DFT results

Task: estimate the r2SCAN+rVV10 result for C$_6$H$_{11}$NO$_4$ (No. 5).
Answer: energy separation ΔE to the next valence band 0.07 eV

Q: What does r2SCAN give for PbZr(PO$_4$)$_2$ (No. 12)?
A: The energy separation ΔE to the next valence band is 0.00 eV.

Task: estimate the r2SCAN+rVV10 result for C10H12S4 (P-1).
Answer: energy separation ΔE to the next valence band 1.62 eV

Q: What does r2SCAN+rVV10 give for Ag$_2$Mg$_3$Br$_8$ (No. 12)?
A: The energy separation ΔE to the next valence band is 0.00 eV.

Q: What does r2SCAN give for TmO(OH) (No. 11)?
A: The energy separation ΔE to the next valence band is 0.40 eV.

Task: estimate the r2SCAN result for NaRaSc(BO$_3$)$_2$ (No. 148).
Answer: energy separation ΔE to the next valence band 0.20 eV

Task: estimate the r2SCAN result for Bi$_2$B$_8$O$_{15}$ (No. 2).
Answer: energy separation ΔE to the next valence band 0.20 eV

Task: estimate the r2SCAN+rVV10 result for C$_{32}$H$_{28}$F$_6$N$_8$O$_4$Zn (No. 2).
Answer: energy separation ΔE to the next valence band 0.00 eV

Task: estimate the r2SCAN result for Cs$_2$ZnGe$_2$O$_6$ (No. 20).
Answer: energy separation ΔE to the next valence band 0.00 eV

Task: estimate the r2SCAN+rVV10 result for C11H12OS2 (P-1).
Answer: energy separation ΔE to the next valence band 0.02 eV

Task: estimate the r2SCAN+rVV10 result for SrAu$_2$GeS$_4$ (No. 23).
Answer: energy separation ΔE to the next valence band 1.11 eV

Q: What does r2SCAN+rVV10 give for Ti(N$_3$)Cl$_3$ (No. 2)?
A: The energy separation ΔE to the next valence band is 0.04 eV.

Task: estimate the r2SCAN result for AcRuTlH$_6$ (No. 156).
Answer: energy separation ΔE to the next valence band 0.89 eV

Task: estimate the r2SCAN+rVV10 result for CaErAgTe3 (P21/m).
Answer: energy separation ΔE to the next valence band 0.10 eV

Q: What does r2SCAN give for Y$_4$C$_3$ (No. 220)?
A: The energy separation ΔE to the next valence band is 0.00 eV.

Q: What does r2SCAN+rVV10 give for RbLiZrTe$_3$ (No. 11)?
A: The energy separation ΔE to the next valence band is 0.00 eV.

Q: What does r2SCAN give for Li$_4$Dy$_3$TmS$_8$ (No. 166)?
A: The energy separation ΔE to the next valence band is 0.05 eV.

Q: What does r2SCAN give for CsRb$_2$Np$_3$O$_{12}$ (No. 166)?
A: The energy separation ΔE to the next valence band is 0.19 eV.

Task: estimate the r2SCAN result for K$_2$Ca(TeO$_3$)$_2$ (No. 166).
Answer: energy separation ΔE to the next valence band 0.21 eV

Q: What does r2SCAN+rVV10 give for 2H-SnS$_2$ (No. 164)?
A: The energy separation ΔE to the next valence band is 0.02 eV.

Q: What does r2SCAN+rVV10 give for H$_2$TeCl$_6$ (No. 15)?
A: The energy separation ΔE to the next valence band is 0.25 eV.

Task: estimate the r2SCAN+rVV10 result for KNa$_2$TlCl$_4$ (No. 10).
Answer: energy separation ΔE to the next valence band 1.10 eV

Q: What does r2SCAN give for RbIrO$_4$ (No. 15)?
A: The energy separation ΔE to the next valence band is 0.00 eV.

Q: What does r2SCAN+rVV10 give for Ba$_5$SrTe$_6$ (No. 12)?
A: The energy separation ΔE to the next valence band is 0.00 eV.

Q: What does r2SCAN give for BaV$_2$O$_6$ (No. 14)?
A: The energy separation ΔE to the next valence band is 0.09 eV.

Q: What does r2SCAN give for SrCa(CO3)2 (Pmc21)?
A: The energy separation ΔE to the next valence band is 0.00 eV.

Q: What does r2SCAN give for NaBi2ScO6 (R3)?
A: The energy separation ΔE to the next valence band is 1.21 eV.

Task: estimate the r2SCAN+rVV10 result for Rb$_2$NdErTe$_4$ (No. 10).
Answer: energy separation ΔE to the next valence band 0.00 eV

Task: estimate the r2SCAN result for AcMgReO$_6$ (No. 149).
Answer: energy separation ΔE to the next valence band 0.12 eV

Task: estimate the r2SCAN+U+rVV10 result for K2MoO3(C2O4)·H2O (P21/c).
Answer: energy separation ΔE to the next valence band 0.00 eV

Q: What does r2SCAN give for Ba$_7$Sc$_6$Al$_2$O$_{19}$ (No. 194)?
A: The energy separation ΔE to the next valence band is 0.00 eV.

Task: estimate the r2SCAN result for spinel MgIn$_2$S$_4$.
Answer: energy separation ΔE to the next valence band 0.00 eV